[DFT (r2SCAN)] Mn5Co2Ga in Pmn2_1, no. 31: maximum magnetic moment on an individual atom = 3.65 Bohr magnetons, Js = 0.66 T, magnitude of the spin polarization at the Fermi level = 10 %
[DFT-PBE] LiFeF4 in C2, no. 5: maximum magnetic moment on an individual atom = 3.82 Bohr magnetons, Js = 0.30 T, energy by which FM order is favored over the best competing order = -106 meV per magnetic atom